Computed values

Calculations on electrons in In2Si2O7 in Fd-3m with r2SCAN+SOC yield a Seebeck coefficient at 900 K and a carrier concentration of 1e+18 cm⁻³ of -487 μV K⁻¹, a Seebeck coefficient at 900 K and a carrier concentration of 1e+19 cm⁻³ of -292 μV K⁻¹ and a Seebeck coefficient at 900 K and a carrier concentration of 1e+20 cm⁻³ of -120 μV K⁻¹.
With r2SCAN+SOC, we obtain for hole carriers in orthorhombic LaBO$_3$ a Seebeck coefficient at 900 K and a carrier concentration of 1e+18 cm⁻³ of 801 μV K⁻¹, a Seebeck coefficient at 900 K and a carrier concentration of 1e+19 cm⁻³ of 603 μV K⁻¹, a Seebeck coefficient at 900 K and a carrier concentration of 1e+20 cm⁻³ of 404 μV K⁻¹ and a Seebeck coefficient at 900 K and a carrier concentration of 1e+21 cm⁻³ of 206 μV K⁻¹.
Calculations on conduction-band electrons in trigonal AlSc$_2$F$_9$ in No. 164 with HSE06+SOC yield a Seebeck coefficient at 900 K and a carrier concentration of 1e+18 cm⁻³ of -899 μV K⁻¹, a Seebeck coefficient at 900 K and a carrier concentration of 1e+19 cm⁻³ of -701 μV K⁻¹, a Seebeck coefficient at 900 K and a carrier concentration of 1e+20 cm⁻³ of -502 μV K⁻¹ and a Seebeck coefficient at 900 K and a carrier concentration of 1e+21 cm⁻³ of -303 μV K⁻¹.
Calculations on conduction-band electrons in monoclinic Mg$_2$CaSr$_3$Ba$_2$Si$_4$O$_{16}$ in No. 6 with r2SCAN+SOC yield a Seebeck coefficient at 900 K and a carrier concentration of 1e+18 cm⁻³ of -535 μV K⁻¹, a Seebeck coefficient at 900 K and a carrier concentration of 1e+19 cm⁻³ of -339 μV K⁻¹, a Seebeck coefficient at 900 K and a carrier concentration of 1e+20 cm⁻³ of -160 μV K⁻¹ and a Seebeck coefficient at 900 K and a carrier concentration of 1e+21 cm⁻³ of -81 μV K⁻¹.